r2SCAN+rVV10 gives Tl4BrCl3 (Im-3m) a cell volume per atom of 28.2 Å^3/atom.
r2SCAN+rVV10 predicts that TiNF (Pbcm) has a formation energy of -2.56 eV/atom.
r2SCAN+rVV10 gives ScCrN2 (Fd-3m) a crystallographic density Dx of 5.23 g cm⁻³ and a cohesion energy of 6.00 eV/atom.
r2SCAN, of the electrons alone, at long wavelengths predicts that trirutile Li2TiF6 has a refractive index of 1.541 and a birefringence δ of 0.022.
r2SCAN+rVV10 predicts that BiCl (C2/m) has an electron band mass of 0.28 m_e.
HSEsol gives CsNaCdTe2 (I-4m2) a formation energy of -0.94 eV/atom.
PBE with saddles gives a film of TiN 2 nm thick with yttrium and sulfur co-segregated at its Σ5(210) grain boundaries a log₁₀(tf/h) of -0.23, a dissolution energy of Cu of 0.582 eV, an Em(Cu) of 0.832 eV and a γGB of 0.538 J/m².
Measurements on GaP (F-43m) find a smallest direct gap of 2.76 eV (300 K). RPBE+SOC predicts that GaP has a calculated minimum direct band gap of 1.474 eV.